{"compound": "Bi3S3O2", "space_group": "I4/mmm", "method": "r2SCAN+D3(BJ)", "unit cell volume [Å³]": 656.6, "number of atoms in the cell": 32}
{"compound": "Zn3Ga5", "space_group": "R-3m", "method": "BEEF-vdW", "unit cell volume (hexagonal axes, Z = 3) [Å³]": 438.1}
{"compound": "LiBiH6", "space_group": "P312", "method": "HISS+SOC", "unit cell volume [Å³]": 84.46, "number of atoms in the cell": 8}
{"compound": "Cs2HgSn3Br8", "space_group": "R3m", "method": "r2SCAN+rVV10", "unit cell volume (hexagonal axes, Z = 3) [Å³]": 1755, "volume per atom [Å³]": 41.79}
{"compound": "TeBr2", "space_group": "P42/mnm", "method": "r2SCAN+D4", "unit cell volume [Å³]": 257.0, "number of atoms in the cell": 6, "volume per atom [Å³]": 42.83}
{"compound": "K4BeP2", "space_group": "R-3m", "method": "DFT (PBEsol)", "unit cell volume (hexagonal axes) [Å³]": 658.3, "number of formula units Z": 3}
{"compound": "Ta3Ni", "space_group": "Pm-3n", "method": "EAM (force field)", "unit cell volume (8 atoms) [Å³]": 132.3, "volume per atom [Å³]": 16.54}
{"compound": "PbTi(AsO4)2", "space_group": "C2/m", "method": "DFT (r2SCAN)", "unit cell volume [Å³]": 336.5, "number of atoms in the cell": 24, "volume per atom [Å³]": 14.02}
{"compound": "RuRhSb2", "space_group": "Pmc21", "method": "r2SCAN+rVV10", "unit cell volume (Z = 2) [Å³]": 146.3}
{"compound": "Cu3Co3Te2O12", "space_group": "I213", "method": "r2SCAN+U", "unit cell volume [Å³]": 881.6, "number of formula units Z": 4}
{"compound": "NaCl-type PaAs", "method": "DFT (r2SCAN)", "unit cell volume [Å³]": 193.3, "number of atoms in the cell": 8, "volume per atom [Å³]": 24.16}
{"compound": "YScOS2", "space_group": "P4/nmm", "method": "DFT (r2SCAN)", "unit cell volume [Å³]": 187.7, "number of formula units Z": 2, "volume per atom [Å³]": 18.77}
{"compound": "ferruccite (NaBF4)", "method": "r2SCAN0", "unit cell volume (Z = 4) [Å³]": 275.3, "volume per atom [Å³]": 11.47}
{"compound": "K2Ca3I8", "space_group": "C2/m", "method": "r2SCAN+rVV10", "unit cell volume (Z = 2) [Å³]": 1154, "volume per atom [Å³]": 44.37}
{"compound": "ZrSnS4", "space_group": "Cm", "method": "rev-vdW-DF2", "unit cell volume [Å³]": 553.6, "number of atoms in the cell": 24}
{"compound": "Al2Te5", "space_group": "C2/c", "method": "r2SCAN+rVV10", "unit cell volume (Z = 16) [Å³]": 3818}
{"compound": "Zr3InN", "space_group": "Pm-3m", "method": "PET-OMat-S (machine-learned potential)", "unit cell volume [Å³]": 92.20, "number of formula units Z": 1}
{"compound": "Ta8VMo", "space_group": "Cm", "method": "hybrid DFT (HSE06)", "unit cell volume (Z = 2) [Å³]": 346.7}
{"compound": "TaVRe", "space_group": "Imma", "method": "DFT (r2SCAN)", "unit cell volume (Z = 4) [Å³]": 186.8}
{"compound": "LiSbS2", "space_group": "C2/c", "method": "DFT (r2SCAN)", "unit cell volume [Å³]": 345.3, "number of formula units Z": 4}
{"compound": "ScOI", "space_group": "C2/m", "method": "HSE06+D3", "unit cell volume [Å³]": 511.9, "number of formula units Z": 8}
{"compound": "Ti2VRh", "space_group": "P4/mmm", "method": "PET-OMat-S (machine-learned potential)", "unit cell volume [Å³]": 59.69, "number of formula units Z": 1, "volume per atom [Å³]": 14.92}
{"compound": "Y3Ni2Rh2Si4", "space_group": "Immm", "method": "DFT (r2SCAN)", "unit cell volume [Å³]": 378.4, "number of atoms in the cell": 22, "volume per atom [Å³]": 17.20}
{"compound": "WPtNi2", "space_group": "I-4m2", "method": "MACE-MPA-0 (machine-learned potential)", "unit cell volume [Å³]": 106.2, "number of formula units Z": 2}
{"compound": "BaTa2O6", "space_group": "Fm-3m", "method": "hybrid DFT (HSE06)", "unit cell volume [Å³]": 504.4, "number of formula units Z": 4, "volume per atom [Å³]": 14.01}
{"compound": "pyrite-type SnO2", "method": "hybrid DFT (HSE06)", "unit cell volume [Å³]": 131.6, "number of formula units Z": 4, "volume per atom [Å³]": 10.97}
{"compound": "Mg2Zn3S4Se", "space_group": "I-4m2", "method": "PET-MAD-S 1.6 (machine-learned potential)", "unit cell volume [Å³]": 428.1, "number of formula units Z": 2}
{"compound": "Ga2Sb2Se3Te3", "space_group": "P2/m", "method": "DFT-LDA", "unit cell volume [Å³]": 259.8, "number of atoms in the cell": 10}
{"compound": "MoRuRhCo", "space_group": "Pmm2", "method": "PET-OMat-S (machine-learned potential)", "unit cell volume (Z = 2) [Å³]": 107.5}
{"compound": "Fr3KCl4", "space_group": "Cmmm", "method": "PET-MAD-S 1.6+D3(BJ) (machine-learned potential)", "unit cell volume (16 atoms) [Å³]": 653.6}
{"compound": "Ga2AlBAs4", "space_group": "P3m1", "method": "DFT (PBE)", "unit cell volume [Å³]": 169.8, "number of formula units Z": 1}
{"compound": "BeSiSb2", "space_group": "Pmm2", "method": "DFT (r2SCAN)", "unit cell volume [Å³]": 98.62, "number of atoms in the cell": 4, "volume per atom [Å³]": 24.66}